## rhombohedral Cd₂Zn₃S₂Se₃ (112̄0) surface (R3m, no. 160), 6.0 Å film
HISS results
E_vac − E_CBM: 3.5 eV